Calculated properties

Calculations on InGaTe2 (P3m1) ((0001) biaxial strain, ε∥ = +2.4%, ε⊥ = 0) with r2SCAN+D3(BJ) yield a lowest q = 0 optical phonon frequency ν_opt (minus sign if imaginary) of 14.65 1/cm.

With PBEsol, we obtain for LiMn2GaO4 (I-42m) (remark: not the ground state) a lowest q = 0 optical phonon frequency ν_opt (minus sign if imaginary) of 130.7 1/cm.

With HSE06, we obtain for V2Mn (I4/mmm) (-1% equibiaxial strain in (110)) a lowest q = 0 optical phonon frequency ν_opt (minus sign if imaginary) of 247.1 1/cm.

Calculations on anhydrous copper nitroprusside (FeCuC5N6O) (-2.4% equibiaxial strain in (001)) with r²SCAN yield a lowest q = 0 optical phonon frequency ν_opt (minus sign if imaginary) of -70.87 1/cm.

With HISS, we obtain for SrZnSi (P6_3/mmc) (cell parameters taken from BaZnSi) a lowest q = 0 optical phonon frequency ν_opt (minus sign if imaginary) of 68.96 1/cm.

With r²SCAN, we obtain for full-Heusler FeCo2Sn a lowest q = 0 optical phonon frequency ν_opt (minus sign if imaginary) of 182.2 1/cm.

Calculations on In3AlPSb3 (Amm2) with PBEsol yield a lowest q = 0 optical phonon frequency ν_opt (minus sign if imaginary) of 34.06 1/cm.

With BEEF-vdW, we obtain for CuAgIn2Se2Te2 (P1) a lowest q = 0 optical phonon frequency ν_opt (minus sign if imaginary) of 34.44 1/cm.

Calculations on alpha-rhombohedral boron with PBEsol yield a lowest q = 0 optical phonon frequency ν_opt (minus sign if imaginary) of 489.3 1/cm, a direction-averaged optical dielectric constant of 9.515, a mean long-wavelength refractive index of 3.085 and an optical anisotropy Δn (ne − no) of -0.443. Experiment gives B (beta-rhombohedral, R-3m) an electronic permittivity of 8.4 (polycrystal, short-wavelength side of the 21 um absorption band). Experiment gives B (phase not stated) a refractive index of 3.5.

Calculations on Ga3AlAs2Sb2 (Pmm2) (cell parameters taken from Ga3AlP2Sb2) with PBEsol yield a lowest q = 0 optical phonon frequency ν_opt (minus sign if imaginary) of 46.38 1/cm.

Calculations on Ge4S7Te (Pm) (cell parameters taken from Hf4S7Te) with rVV10 yield a lowest q = 0 optical phonon frequency ν_opt (minus sign if imaginary) of -28.99 1/cm.

Calculations on SrMg2Ti2O7 (Imm2) with rigid-ion Morse (force field) (remark: doubtful) yield a lowest q = 0 optical phonon frequency ν_opt (minus sign if imaginary) of 132.5 1/cm.

With PET-MAD-S 1.6 (machine-learned potential), we obtain for MgHg2Zn2S5 (I-4m2) a lowest q = 0 optical phonon frequency ν_opt (minus sign if imaginary) of 13.18 1/cm.

With PET-OMat-S (machine-learned potential), we obtain for Sn6SiC (P3m1) (+1.5% equibiaxial strain in (0001)) a lowest q = 0 optical phonon frequency ν_opt (minus sign if imaginary) of 16.23 1/cm.

With PBEsol, we obtain for SrAgIn2 (R3m) a lowest q = 0 optical phonon frequency ν_opt (minus sign if imaginary) of 56.57 1/cm, an ab-plane electron-phonon resistivity at 300 K of 23.67 μΩ cm, a phonon-induced electrical resistivity in the c direction at 300 K of 54.40 μΩ cm, an electron-phonon coupling constant λ of 0.616 and an electron mean free path λ (300 K) of 7.241 nm.

With r²SCAN, we obtain for ZrIrZnIn (F-43m) (+1% axial strain in the [110] direction) a lowest q = 0 optical phonon frequency ν_opt (minus sign if imaginary) of 96.41 1/cm.